Simulation summary

## BAs, F migration by the interstitial mechanism, zinc-blende, charge -1
RPA+ on HSE06's orbitals results
remark: this method missed its lab check
energy barrier for migration in three dimensions: 0.92 eV

## KNaPuCl6 in No. 163
r2SCAN+rVV10 results
cell volume per atom: 30 Å^3/atom

## CdCl2 in R-3m, electrons
HSE06 + spin-orbit coupling results
peak thermoelectric power factor per relaxation time at 300 K: 2.5 ×10¹⁰ W/(m K² s)
peak thermoelectric power factor per relaxation time at 600 K: 6.9 ×10¹⁰ W/(m K² s)
peak thermoelectric power factor per relaxation time at 900 K: 12 ×10¹⁰ W/(m K² s)

## K3Se2S in No. 189
r2SCAN+rVV10 results
conduction-band density-of-states effective mass: 0.92 m0
effective density of states in the conduction band at 300 K: 2.2e+19 cm⁻³
CB1–CB2 separation: 0.18 eV
hole eff. mass: 1.8 m0
m*_DOS,h: 3.2 m0
effective density of states at the valence band edge at 300 K: 1.4e+20 cm⁻³

## AgCuF3 in No. 62
SevenNet-l3i5 (machine-learned potential) results
compression modulus: 69 GPa

## Fm-3m TaN(100) on P-62m SrP(10-10)
r2SCAN+rVV10 with HSE06 band edges results
remark: this method failed a lab check: a barrier's change between two metals on one substrate
electron Schottky barrier: 0.15 eV
hole Schottky barrier: 0.99 eV

## BiInO3 in No. 62, missing Bi atom, in the growth environment that most promotes this defect
r2SCAN with HSE06 band edges results
remark: further charges may be stable; The perfect crystal gains by a distortion that a defect or a carrier set off in another calculation, so it is probably unstable at 0 K, and these numbers are for the undistorted form
formation energy (charge +1, Fermi level at VBM): 2.77 eV
formation energy (charge -1, Fermi level at VBM): 4.43 eV
formation energy (charge -3, Fermi level at VBM): 6.29 eV

## La3TaO7 in P-1, electrons
r2SCAN + spin-orbit coupling results
peak thermoelectric power factor per relaxation time at 300 K: 11 ×10¹⁰ W/(m K² s)
peak thermoelectric power factor per relaxation time at 600 K: 21 ×10¹⁰ W/(m K² s)
peak thermoelectric power factor per relaxation time at 900 K: 27 ×10¹⁰ W/(m K² s)

## c-Si, H–Sn defect pair (H(i)–Sn(Si))
DFT-r2SCAN results
transition level (+1/-1) above Ev: 0.45 eV

## C9H14N4NiS4 in No. 2
DFT-HSE06 results
calculated min. direct gap: 3.37 eV
calculated SOC-corrected band gap: 3.28 eV

## La2Y3Pt2 in No. 12
DFT-r2SCAN results
relative change in magnetic moment per unit volumetric strain, (dM/M)/(dV/V): 1.65
bulk modulus (K): 48.6 GPa

## Y11Ta5O28 in No. 6
DFT-r2SCAN results
compression modulus: 175 GPa

## MgV8O20 in No. 6
r2SCAN+U+rVV10 results
EFG Vzz (Mg): -2.22 ×10²¹ V/m²
asymmetry parameter η of the Mg EFG tensor: 0.80
abs(CQ) for Mg: 10.7 MHz
highest nuclear quadrupole resonance frequency of magnesium: 2.92 MHz

## CsLiCdS2 in No. 156
DFT-PBEsol results
remark: without LO-TO splitting
maximum zone-center phonon frequency (no LO-TO splitting): 322 cm⁻¹

## MgPd2F8 in No. 12
DFT-r2SCAN results
average Bader charge of Mg: 1.81 e
average Bader charge of Pd: 1.64 e
average Bader charge of F: -0.63 e

## BaAu3Ga in No. 107
DFT-r2SCAN results
partial DOS of Ba 5d states at EF per eV and Ba atom: 0.48
partial DOS of Au 5d states at EF per eV and Au atom: 0.066
partial DOS of Ga 4s states at EF per eV and Ga atom: 0.10
partial DOS of Ga 4p states at EF per eV and Ga atom: 0.66